Calculated properties

Crystal & Symmetry & Theory & Result \\
\hline
BaAg$_{2}$SiS$_{4}$ & I$\bar{4}$2m & PET-OMat-S+D3(BJ) (machine-learned potential) & unit cell volume (Z = 2) 359.0 Å³ \\
InAl$_{3}$BP$_{5}$ & Cm & GGA-PBEsol & conventional cell volume 392.7 Å³; number of formula units Z 2 \\
LaNi$_{2}$SbC & Cmcm & HSE03 & volume of the conventional unit cell 335.9 Å³; number of atoms in the cell 20 \\
sodium bismuth tetrafluoride & I4_1/a & r²SCAN & unit-cell volume 341.5 Å³; number of atoms in the cell 24; volume per atom 14.23 Å³ \\